Computed values

TaMoFe (P4/nmm) was studied in r²SCAN, where its colour CIELAB (L*) equals 80, its colour CIELAB (a*) equals 0.00, its colour CIELAB (b*) equals 0.00 and its colour CIELAB (C*) equals 1. Within r2SCAN+rVV10, ordered CuGe0.5Si0.5Te2 (Fmm2, orthorhombic) is found to have a colour CIELAB (L*) of 68, a colour CIELAB (a*) of -1, a colour CIELAB (b*) of -4 and a colour CIELAB (C*) of 4. Within r²SCAN, ZrCoNiIn (F-43m) is found to have a colour CIELAB (L*) of 74, a colour CIELAB (a*) of 13, a colour CIELAB (b*) of 7 and a colour CIELAB (C*) of 15. Cu2 Ni1 Zn2 (Cmmm, orthorhombic) was studied in r²SCAN, where its colour CIELAB (L*) equals 83, its colour CIELAB (a*) equals 1, its colour CIELAB (b*) equals 12 and its colour CIELAB (C*) equals 12. Within r²SCAN, WAl6 (Cmcm) is found to have a colour CIELAB (L*) of 79, a colour CIELAB (a*) of 1, a colour CIELAB (b*) of -2 and a colour CIELAB (C*) of 2. Ag2 Mg1 Sr2 (C2/m, monoclinic) was studied in r²SCAN, where its colour CIELAB (L*) equals 88, its colour CIELAB (a*) equals 2, its colour CIELAB (b*) equals 3 and its colour CIELAB (C*) equals 3. Mo3Ni2Pt4 (C2/m) was studied in r²SCAN, where its colour CIELAB (L*) equals 84, its colour CIELAB (a*) equals -1, its colour CIELAB (b*) equals 0.00 and its colour CIELAB (C*) equals 1. Within r²SCAN, Ag1 Al4 Sr3 (Pmmn, orthorhombic) is found to have a colour CIELAB (L*) of 78, a colour CIELAB (a*) of 0.00, a colour CIELAB (b*) of 5 and a colour CIELAB (C*) of 5. Ga1 O2 Pt1 (R-3m, rhombohedral) was studied in r²SCAN, where its colour CIELAB (L*) equals 61, its colour CIELAB (a*) equals 8, its colour CIELAB (b*) equals -2 and its colour CIELAB (C*) equals 8. Within r²SCAN, Fe2 Ge2 Nd1 (I4/mmm, tetragonal) is found to have a colour CIELAB (L*) of 73, a colour CIELAB (a*) of 0.00, a colour CIELAB (b*) of 5 and a colour CIELAB (C*) of 5. Within r²SCAN, Ir1 Ni1 Si1 (Pnma, orthorhombic) is found to have a colour CIELAB (L*) of 79, a colour CIELAB (a*) of 3, a colour CIELAB (b*) of 3 and a colour CIELAB (C*) of 4. Within r2SCAN+rVV10, Au1 I1 K3 (P21/m, monoclinic) is found to have a colour CIELAB (L*) of 53, a colour CIELAB (a*) of -11, a colour CIELAB (b*) of 11 and a colour CIELAB (C*) of 16. Fe4 Pd1 Zr1 (F-43m, cubic) was studied in r²SCAN, where its colour CIELAB (L*) equals 83, its colour CIELAB (a*) equals -2, its colour CIELAB (b*) equals 7 and its colour CIELAB (C*) equals 8. Within r²SCAN, Fe2 Ni9 Ti1 (P4/mmm, tetragonal) is found to have a colour CIELAB (L*) of 86, a colour CIELAB (a*) of 0.00, a colour CIELAB (b*) of 1 and a colour CIELAB (C*) of 2. LaTa2N4 (Cmcm) was studied in r²SCAN, where its colour CIELAB (L*) equals 63, its colour CIELAB (a*) equals 2, its colour CIELAB (b*) equals -2 and its colour CIELAB (C*) equals 3. Ca1 Co1 Sn3 (I4mm, tetragonal) was studied in r²SCAN, where its colour CIELAB (L*) equals 79, its colour CIELAB (a*) equals 6, its colour CIELAB (b*) equals 2 and its colour CIELAB (C*) equals 6.